First-principles data

MACE-MPA-0 (machine-learned potential) run on Fe2MnNiB4 (Pm) finished: unit cell volume = 62.77 Å³, number of atoms in the cell = 8
r²SCAN run on PdB (P-3) finished: unit cell volume (36 atoms) = 407.9 Å³
DFT-LDA run on Al2BiVO6 (R3) finished: unit cell volume (hexagonal axes, Z = 3) = 300.5 Å³
vdW-DF3-opt2 run on ZnMg4O5 (I4/m) finished: unit cell volume = 190.4 Å³, number of formula units Z = 2, volume per atom = 9.520 Å³
PET-MAD-S 1.6+D3(BJ) (machine-learned potential) run on Mg3CaCl8 (C2/m) finished: cell volume V = 560.2 Å³, number of atoms in the cell = 24, volume per atom = 23.34 Å³
r²SCAN run on Na9TaV2Te12 (P3m1) finished: unit cell volume (Z = 1) = 756.4 Å³
MACE-MPA-0 (machine-learned potential) run on Ti2Hf4SiGe3 (Cm) finished: unit cell volume (20 atoms) = 359.3 Å³, volume per atom = 17.97 Å³
MACE-MPA-0+D3(BJ) (machine-learned potential) run on stannite copper cadmium tin sulfide finished: unit cell volume (16 atoms) = 333.0 Å³